Calculated properties

C16H30N2O4 (space group #5) by r2SCAN+rVV10 => me* 1.50 m_e
Mg2HgZn5Te8 (space group #156) by SG4 => me* 0.08 m_e
K3TlIn2Br6 (space group C2/m) by r2SCAN+rVV10 => me* 0.45 m_e
LiPF (space group P-3m1) by r2SCAN+rVV10 => me* 0.35 m_e
Ba3Mn2PtO9 (space group #166) by r2SCAN+U => me* 3.00 m_e
AcMoO4Br (space group #12) by DFT-r2SCAN => me* 2.50 m_e
cesium dichlorobromide (space group #194), (0001) in-plane biaxial strain of +1% by TASK => me* 2.99 m_e
Rb2BiSbO4 (space group #5) by DFT-r2SCAN => me* 0.85 m_e
Nd2CuGe2O8 (space group #8) by DFT-r2SCAN => me* 21.00 m_e
KLi2AsBr6 (space group #148) by r2SCAN+rVV10 => me* 3.70 m_e
Cu2SiSe3 (space group #9) by DFT-PBEsol => me* 0.06 m_e
cubic perovskite AgNiF3 by r2SCAN+U => me* 0.47 m_e
TlCa2PuCl8 (space group #10) by r2SCAN+rVV10 => me* 31.00 m_e
Hg2Zn2SSe3 (space group #160) by HISS+SOC => me* 0.10 m_e
PtSnS (space group Pca21) by HLE17 (remark: doubtful: the gap is so narrow that the bands may be inverted) => me* 0.15 m_e
Rb2BaMgF6 (space group #14) by DFT-r2SCAN => me* 0.50 m_e
Ba3Ce2O5Cl2 (space group #139) by r2SCAN+U => me* 0.91 m_e
MgZnNI (space group Pnma) by DFT-r2SCAN => me* 0.25 m_e
Cd5OTe4 (space group #119) by DFT-PBEsol => me* 0.04 m_e